First-principles data

Q: What does DFT (r2SCAN) give for Ag4 Bi1 F10 in I4/m?
A: The J$_s$ is 0.17 T and the DOS spin polarization at E$_F$ is -100 %.